- Nb2Ca4O9 in P21/c, No. 14: HSE06 (on a learned potential's structures, which DFT didn't relax again where its forces were small, with any size correction from that potential's own relaxations, and in HSE06's lattice) migration barrier for interstitial Cu along the easiest path, by HSE06 0.677 eV